DFT results

Ba<sub>3</sub>Zn<sub>2</sub>Pb<sub>4</sub> (space group C2/m, No. 12) / r2SCAN meta-GGA / volume: 34.7 Å³ per atom
CoAgInBi (space group Pmn2<sub>1</sub>, No. 31), uniaxial strain ε = -2.25% along [100] / DFT-LDA / volume: 19.4 Å³ per atom